formula & space group & functional & CIE 1976 lightness & CIELAB a* & color parameter b* & CIELAB chroma \\
\hline
Pr₂Ni₇P₄ & Pmn2₁, orthorhombic & r²SCAN & 74 & 2 & 4 & 5 \\
SrNiAuSn₂ & P4/nmm, tetragonal & r²SCAN & 81 & 0.00 & 14 & 14 \\
Zr₃AlC₂ MAX phase & P6₃/mmc, hexagonal & r²SCAN & 73 & -1 & 0.00 & 1 \\
MgAu2Al & P4/mmm & r²SCAN & 94 & -1 & 2 & 2 \\